1. amorphous B58Si35Al7 oxide: r²SCAN with HSE06's shift (remark: a learned potential made the glass) computed Tauc gap 7.871 eV, refractive index at 633 nm 1.457